First-principles data

1. CaAg2SiSe4 (space group I222), F on Se's site, in the growth that favours it most: r²SCAN+rVV10 with HSE06 band edges formation energy with Fermi level in mid gap 1.46 eV
2. Cu$_{4}$KAsS$_{4}$ (space group P2$_{1}$), Ge-on-As substitution (GeAs), in the growth that favours it most: r²SCAN with HSE06 band edges (remark: further charges may be stable) formation energy with Fermi level in mid gap 0.46 eV
3. Cu2ZnIn2S5 (copper zinc indium sulfide) (space group Cm, #8), Pr atom occupying an In lattice site, 2a site, fractional coordinates 0.6, 0, 0.6, growth limit where the defect forms most readily: r²SCAN with HSE06 band edges formation energy with Fermi level in mid gap 1.27 eV
4. ScSbSe$_{3}$ (space group R3m), Te-on-Sb substitution (TeSb), in the growth that favours it most: r²SCAN+rVV10 with HSE06 band edges (remark: further charges may be stable) formation energy with Fermi level in mid gap -0.15 eV
5. monoclinic AlGaO$_{3}$ (space group C2/m), N-on-O substitution (NO), site 4i at 0.5 0 0.24, in the growth that favours it most: r²SCAN with HSE06 band edges formation energy with Fermi level in mid gap 2.19 eV
6. Bi$_{4}$P$_{6}$Se$_{18}$ (space group P$\bar{1}$), N-on-Se substitution (NSe), site 2i at 0.3 0.19 0.24, in the growth that favours it most: r²SCAN+rVV10 with HSE06 band edges (remark: further charges may be stable) formation energy with Fermi level in mid gap 1.87 eV
7. BiSiTe$_{3}$ (space group R$\bar{3}$), F-on-Te substitution (FTe), in the growth that favours it most: r²SCAN+rVV10 with HSE06 band edges (remark: further charges may be stable) formation energy with Fermi level in mid gap 1.37 eV
8. Bi$_{2}$S$_{6}$O$_{21}$ (space group P$\bar{1}$), interstitial H atom ($\mathrm{H_{i}}$), in the growth that favours it most: r²SCAN+rVV10 with HSE06 band edges formation energy with Fermi level in mid gap 0.70 eV
9. InGa7As8 (space group F-43m), As vacancy, site 16e at 0.13 0.13 0.13, in the growth that favours it most: r²SCAN with HSE06 band edges (remark: further charges may be stable) formation energy with Fermi level in mid gap 1.90 eV
10. Li4SeO5 (space group C2/c), N on O's site, site 4e at 0 0.37 0.25, in the growth that favours it most: r²SCAN with HSE06 band edges formation energy with Fermi level in mid gap 4.28 eV
11. GaCd$_{2}$AgSe$_{4}$ (space group I$\bar{4}$2m), In-on-Cd substitution (InCd), in the growth that favours it most: r²SCAN+rVV10 with HSE06 band edges formation energy with Fermi level in mid gap 0.01 eV
12. YAM (space group P2$_{1}$/c), interstitial H atom ($\mathrm{H_{i}}$), in the growth that favours it most: r²SCAN with HSE06 band edges formation energy with Fermi level in mid gap 0.70 eV
13. Ca$_{5}$Ge$_{3}$O$_{11}$ (space group P$\bar{1}$), N-on-O substitution (NO), site 2i at 0.37 0.34 0.42, in the growth that favours it most: r²SCAN with HSE06 band edges formation energy with Fermi level in mid gap 2.11 eV
14. I-copper tungsten sulfide (space group I$\bar{4}$2m), Cl-on-S substitution (ClS), in the growth that favours it most: r²SCAN+rVV10 with HSE06 band edges formation energy with Fermi level in mid gap 1.45 eV
15. X1-lanthanum oxyorthosilicate, missing Si atom (VSi), in the growth that favours it most: r²SCAN with HSE06 band edges (remark: further charges may be stable) formation energy with Fermi level in mid gap 1.21 eV
16. silver indium sulfide (space group R$\bar{3}$m), S-on-In antisite defect (SIn), in the growth that favours it most: r²SCAN with HSE06 band edges (remark: further charges may be stable) formation energy with Fermi level in mid gap 1.20 eV
17. TaTe$_{4}$I (space group P$\bar{1}$), missing Ta atom (VTa), in equilibrium with the phases into which the crystal would decompose: r²SCAN+rVV10 with HSE06 band edges (remark: further charges may be stable) formation energy with Fermi level in mid gap 1.92 eV
18. Zn8TeSe7 (space group F-43m), N on Te's site, in the growth that favours it most: r²SCAN with HSE06 band edges formation energy with Fermi level in mid gap 1.29 eV
19. β-lithium orthotantalate (space group C2/c), F-on-O substitution (FO), site 8f at 0.2 0.12 0.37, in the growth that favours it most: r²SCAN with HSE06 band edges (remark: further charges may be stable) formation energy with Fermi level in mid gap -0.40 eV
20. AlGa$_{3}$P$_{4}$ (space group I$\bar{4}$2m), Cr-on-Ga substitution (CrGa), site 2a at 0 0 0, in the growth that favours it most: r²SCAN with HSE06 band edges formation energy with Fermi level in mid gap 1.50 eV
21. Bi$_{3}$LaSe$_{6}$ (space group P2$_{1}$/m), missing Bi atom (VBi), site 2e at 0.34 0.25 0.44, in the growth that favours it most: r²SCAN+rVV10 with HSE06 band edges (remark: further charges may be stable) formation energy with Fermi level in mid gap 1.28 eV
22. NaRbS (space group P4/nmm), Ba-on-Rb substitution (BaRb), in the growth that favours it most: r²SCAN+rVV10 with HSE06 band edges (remark: further charges may be stable) formation energy with Fermi level in mid gap -0.39 eV
23. Be$_{2}$ZnSe$_{3}$ (space group Cc), Li-on-Be substitution (LiBe), site 4a at 0.0 0.25 0.5, in the growth that favours it most: r²SCAN with HSE06 band edges formation energy with Fermi level in mid gap -0.24 eV
24. W$_{2}$O$_{11}$P$_{2}$ (space group Pnma), interstitial Cu atom ($\mathrm{Cu_{i}}$), in the growth that favours it most: r²SCAN with HSE06 band edges (remark: further charges may be stable) formation energy with Fermi level in mid gap -1.08 eV